Q: What does r²SCAN give for rhombohedral MgMnF6 (space group R-3)?
A: The volume of the conventional unit cell (hexagonal axes) is 280.8 Å³ and the number of formula units Z is 3.

Task: estimate the PET-MAD-S 1.6 (machine-learned potential) result for rhombohedral RbBrF2 (space group R-3m).
Answer: unit-cell volume (hexagonal axes) 323.9 Å³ and number of atoms in the cell 12

Q: What does GGA-PBEsol give for orthorhombic Ti2Ta3B6 (space group Cmmm)?
A: The unit cell volume (22 atoms) is 224.4 Å³.

Task: estimate the PET-OMat-S (machine-learned potential) result for orthorhombic Rb2Sn2Cl3I3 (space group Pmmm).
Answer: unit cell volume 423.3 Å³, number of atoms in the cell 10 and volume per atom 42.33 Å³

Q: What does HSE06+D3 give for tetragonal Ag2HgGeTe4 (space group I-4)?
A: The unit cell volume is 489.9 Å³ and the number of formula units Z is 2.

Q: What does EAM (force field) give for monoclinic CoPt3Cu8Al2 (space group Pm)?
A: The volume of the unit cell (Z = 1) is 183.8 Å³.

Task: estimate the GGA-PBEsol result for trigonal ScInGa2O6 (space group P-3m1).
Answer: volume of the conventional unit cell (Z = 1) 112.8 Å³

Q: What does HSE give for SrCr2O4 (space group Pmmn)?
A: The unit cell volume is 349.2 Å³ and the number of atoms in the cell is 28.

Task: estimate the SevenNet-0 (machine-learned potential) result for MoWPt6Cu4 (space group I4/mmm).
Answer: unit cell volume 347.2 Å³ and number of formula units Z 2

Q: What does vdW-DF-cx give for monoclinic SrGeCl4 (space group P2_1)?
A: The volume of the conventional unit cell (Z = 2) is 297.4 Å³.

Q: What does r2SCAN+rVV10 give for cubic Li2CuGe (space group F-43m)?
A: The unit-cell volume (Z = 4) is 204.3 Å³.

Task: estimate the r²SCAN result for orthorhombic Sc2S (space group Pnma).
Answer: cell volume (36 atoms) 676.1 Å³

Task: estimate the r²SCAN result for Ba3W2O9 (space group R-3m).
Answer: unit cell volume (hexagonal axes) 596.8 Å³ and number of formula units Z 3

Task: estimate the r²SCAN result for monoclinic FeSbTe (space group P2_1/c).
Answer: conventional cell volume (12 atoms) 256.2 Å³ and volume per atom 21.35 Å³

Q: What does GGA-PBEsol give for orthorhombic IrGe (space group Pnma)?
A: The unit cell volume is 123.4 Å³, the number of formula units Z is 4 and the volume per atom is 15.43 Å³.

Task: estimate the r2SCAN+rVV10 result for rhombohedral BiInTeSe (space group R-3m).
Answer: cell volume V (hexagonal axes, Z = 6) 728.2 Å³ and volume per atom 30.34 Å³

Task: estimate the DFT-LDA result for cubic Ba2ScTiO6 (space group Fm-3m).
Answer: cell volume V (40 atoms) 518.7 Å³ and volume per atom 12.97 Å³

Task: estimate the rSCAN result for CuAu-type CuInSe2.
Answer: volume of the conventional unit cell 98.29 Å³ and number of atoms in the cell 4

Q: What does r²SCAN give for trigonal LaPtAlO6 (space group P312)?
A: The volume of the unit cell (9 atoms) is 116.3 Å³.

Task: estimate the r²SCAN result for cubic TiRuZn4 (space group F-43m).
Answer: unit cell volume (24 atoms) 325.4 Å³ and volume per atom 13.56 Å³

Task: estimate the optB86b-vdW result for tetragonal Co2PdGeSi2 (space group P4/mmm).
Answer: unit cell volume (6 atoms) 74.87 Å³

Q: What does r²SCAN give for trigonal NbVInC (space group P-3m1)?
A: The cell volume V (Z = 2) is 117.0 Å³.

Task: estimate the SevenNet-l3i5 (machine-learned potential) result for monoclinic Y2Pt2Ga3 (space group C2/m).
Answer: unit cell volume (14 atoms) 272.3 Å³ and volume per atom 19.45 Å³

Task: estimate the MACE-MPA-0 (machine-learned potential) result for In4AsSb3 (space group Pmm2).
Answer: volume of the conventional unit cell (8 atoms) 275.7 Å³